First-principles data

In₃AlB₂N₆ (Amm2); rev-vdW-DF2; unit cell volume 324.9 Å³; number of formula units Z 2; volume per atom 13.54 Å³
AgCuPa2N4 (P-6m2); HSE06; cell volume V 131.4 Å³; number of formula units Z 1